[DFT-r2SCAN] TiIr4Zn3 (I4/mmm, #139): average volume of titanium atoms by Bader partitioning = 8.3 Å^3, average volume of iridium atoms by Bader partitioning = 18.2 Å^3, average volume of zinc atoms by Bader partitioning = 9.7 Å^3
[DFT-r2SCAN] MgNbRuIr (F-43m, #216): ΔH_f = -0.54 eV/atom
[DFT-r2SCAN] Sc2AsP (P63/mmc) (remark: metallic, and in good metals electrons carry most of the heat): ratio of bulk modulus to shear modulus = 1.48, speed of sound (longitudinal) = 6.72 km/s, shear sound velocity = 4.01 km/s, average elastic wave velocity v_m = 4.44 km/s, θ_D = 487 K, minimum phonon thermal conductivity = 1.1 W/(m K)
[SCAN+rVV10] CuAl3P2Se2 (P-4m2, #115): ΔH_f = -0.72 eV/atom
[DFT-r2SCAN] BaPd(IO3)4 (P1) (remark: signs depend on the cell's orientation): piezoelectric matrix element d11 (strain-charge form) = -7.4 pC/N, piezoelectric matrix element d12 (strain-charge form) = -6.1 pC/N, piezoelectric matrix element d13 (strain-charge form) = -7.5 pC/N, piezoelectric matrix element d14 (strain-charge form) = 4.0 pC/N, piezoelectric matrix element d15 (strain-charge form) = 17.5 pC/N, piezoelectric matrix element d16 (strain-charge form) = -3.4 pC/N
[HSE06 with spin–orbit coupling] ZnS0.375Te0.625/InP on InP(110): valence-band offset (first layer minus the second layer) = 0.118 eV, theoretical band gap of the first layer = 1.79 eV, theoretical band gap of the second layer = 1.38 eV
[r2SCAN with spin–orbit coupling] BaCu4S3 (Cmcm, #63) (remark: The undoped crystal's own electrons and holes change the coefficient by 10 μV/K or more up to 10¹⁸ per cm³ at 300 K, up to 10¹⁹ at 600 K and up to 10²⁰ at 900 K, and the second set's often at heavier doping and lower temperature too. Those values, of which some even have their sign reversed, hang on the gap, and on giving electrons and holes the same relaxation time. r2SCAN usually makes a gap too narrow. HSE06 gives these bands a gap of 0.88 eV): thermopower of the undoped material at 300 K assuming DOS-proportional scattering = -272 uV/K, thermopower of the undoped material at 600 K assuming DOS-proportional scattering = -167 uV/K, thermopower of the undoped material at 900 K assuming DOS-proportional scattering = -131 uV/K
[DFT-r2SCAN] Ca3NF3 (Pm-3m, #221): D_calc = 2.886 g/cm3, average nearest-neighbor distance = 2.396 Å, a-axis lattice constant = 4.792 Å, average nearest-neighbor distance at the 6-coordinate Ca site = 2.396 Å
[r2SCAN+rVV10] ScP2S6 (R3): electric field gradient V_zz at Sc = -1.46 ×10²¹ V/m², Sc-site field-gradient asymmetry parameter = 0.00, Sc quadrupolar coupling constant C_Q (absolute value) = 7.79 MHz, max. NQR freq. (Sc) = 1.67 MHz
[DFT-r2SCAN] SrPdSn (P-62m, #189): width of the hyperbolic frequency range = 0.00 eV, mean imaginary dielectric constant ε₂ due to interband transitions at wavelengths of 800 to 2500 nm = 26
[DFT-r2SCAN] CaEu(CN2)Br2 (Cm, #8): shear modulus G = 19.0 GPa, E-modulus = 49.8 GPa, transverse contraction ratio = 0.31, D_calc = 4.37 g/cm3, incompressibility K = 40.2 GPa, universal anisotropy index (5G_V/G_R + K_V/K_R − 6) = 1.3
[HSE06 with spin–orbit coupling] PdSnS (Pca21, #29), holes: Seebeck coefficient (1e+18 cm⁻³ doping, 600 K) = -44 uV/K, Seebeck coefficient (1e+19 cm⁻³ doping, 600 K) = 345 uV/K, Seebeck coefficient (1e+20 cm⁻³ doping, 600 K) = 260 uV/K, Seebeck coefficient (1e+21 cm⁻³ doping, 600 K) = 93 uV/K